Computed values

crystal; symmetry; theory; remark; result
O48P16Sn4VZn3; P2; r2SCAN meta-GGA; the magnetic order is undecided; magnetic moment 3.00 μB/formula unit
Bi2CoY6; Imm2; r2SCAN+rVV10; -; total spin moment 3.77 μB/formula unit
B4Cs4O16SiTi3; I-42m; r2SCAN meta-GGA; -; magnetic moment 0.00 μB/formula unit
Li6Rh3Si; P-6m2; DFT (PBE); -; net magnetic moment per formula unit 0.00 μB
Fe2Pt3V; P4/mmm; r2SCAN meta-GGA; other calculations of this phase find no net moment; total magnetic moment per formula unit 6.74 μB
Na3SbSe4; P-43m; r2SCAN+rVV10; -; net moment 0.00 μB per formula unit
CdMn2Se4Zn; Pm; AM05+U; -; magnetic moment 0.00 μB per formula unit
B8FeMn; P2/m; SCAN+rVV10; -; magnetic moment 0.50 μB/formula unit
S6Sr2UV; P-1; r2SCAN meta-GGA; -; magnetic moment 3.0 μB/formula unit
hexagonal FeGe; P6/mmm; PW91; other calculations of this phase find no net moment; magnetic moment per formula unit 1.32 μB
Mn2Ru3Zn; P-3m1; BEEF-vdW; another spin order may be lower; total magnetic moment 4.85 μB per formula unit
Au2Br6Ru; R-3; HSE06 hybrid DFT; another spin order may be lower; magnetic moment per formula unit 2.00 μB
Ca2F5HOSr; P3m1; r2SCAN meta-GGA; -; net magnetic moment per formula unit 0.00 μB
RuVCoGa; F-43m; r2SCAN meta-GGA; other calculations of this phase find no net moment; net moment 1.01 μB/formula unit
ErMo4Nb; F-43m; DFT (PBEsol); another spin order may be lower; magnetic moment 2.54 μB/formula unit
SbTe; P-3m1; rev-vdW-DF2; -; total spin moment per formula unit 0.00 μB